Simulation summary

formula, symmetry, system, theory, remark, result, experimental value
TiRh2Al3, P4/mmm, +1.5% biaxial strain in the (001) plane, HSE06, -, lowest Γ-point phonon frequency excluding acoustic modes (imaginary reported as negative) 113.6 cm⁻¹, -
La2AlInO6, R-3, -, CAM-B3LYP, -, lowest Γ-point phonon frequency excluding acoustic modes (imaginary reported as negative) 49.52 cm⁻¹, -
Ti4CuZn, P4/mmm, -, PBEsol, -, lowest Γ-point phonon frequency excluding acoustic modes (imaginary reported as negative) 115.7 cm⁻¹; phonon-limited basal-plane resistivity at 300 K 59.32 μΩ·cm; e-ph resistivity at 300 K (I ∥ c) 84.26 μΩ·cm; electron-phonon coupling strength λ 0.501; electron MFP at 300 K 3.016 nm, -
pyrochlore Lu2Sn2O7, -, -, PBEsol, -, lowest Γ-point phonon frequency excluding acoustic modes (imaginary reported as negative) 55.03 cm⁻¹; mean electronic dielectric constant ε∞ 4.499; direction-averaged n(0) 2.121; signed birefringence (nε − nω) 0.000, -
MgNiO2, I41/amd, -, rigid-ion Morse (force field), not the ground state, lowest Γ-point phonon frequency excluding acoustic modes (imaginary reported as negative) 187.6 cm⁻¹, -
Zn4SSeTe2, Cm, +3% uniaxial deformation along [010], HSE06, -, lowest Γ-point phonon frequency excluding acoustic modes (imaginary reported as negative) 52.01 cm⁻¹, -
tetragonal SiS2, I-42d, -0.8% biaxial strain in the (001) plane, PET-OMat-S (machine-learned potential), -, lowest Γ-point phonon frequency excluding acoustic modes (imaginary reported as negative) 109.4 cm⁻¹; directionally averaged lattice thermal conductivity κL at 300 K 11.32 W m-1 K-1; κ_lat ⊥ c at 300 K 10.58 W m-1 K-1; phonon thermal conductivity along the c-axis at 300 K 12.81 W m-1 K-1; average lattice thermal conductivity of the isotopically pure crystal at 300 K 11.48 W m-1 K-1, -
BeMg3Se4, I-42m, -, r²SCAN, -, lowest Γ-point phonon frequency excluding acoustic modes (imaginary reported as negative) 91.30 cm⁻¹; mean electronic dielectric constant ε∞ 4.587; direction-averaged n(0) 2.142; signed birefringence (nε − nω) -0.005, -
YAu5, F-43m, -, SevenNet-0 (machine-learned potential), -, lowest Γ-point phonon frequency excluding acoustic modes (imaginary reported as negative) -34.21 cm⁻¹, -
spinel Ni2GeO4, -, "+2% equibiaxial strain in (001), other strain components zero", PET-OMat-S (machine-learned potential), -, lowest Γ-point phonon frequency excluding acoustic modes (imaginary reported as negative) 138.4 cm⁻¹, -
HfSiO4, F-43m, +1.2% uniaxial deformation along [110], r²SCAN, -, lowest Γ-point phonon frequency excluding acoustic modes (imaginary reported as negative) 42.70 cm⁻¹; mean electronic dielectric constant ε∞ 2.156; direction-averaged n(0) 1.468, unstrained HfSiO4 (phase not stated): electronic permittivity = 3.8
Ba2SrY, Pmmm, -, PET-MAD-S 1.6 (machine-learned potential), -, lowest Γ-point phonon frequency excluding acoustic modes (imaginary reported as negative) 16.00 cm⁻¹, -
Mg3Ga, Pm-3m, -, HSEsol, -, lowest Γ-point phonon frequency excluding acoustic modes (imaginary reported as negative) 136.7 cm⁻¹, -